Simulation summary

Task: estimate the MACE-MPA-0+D3(BJ) (machine-learned potential) result for orthorhombic CsMg3ZnPAs2 (space group Pmm2).
Answer: conventional cell volume (8 atoms) 192.3 Å³

Task: estimate the vdW-DF3-opt2 result for cubic AuSn2 (space group Fm-3m).
Answer: unit cell volume (12 atoms) 308.3 Å³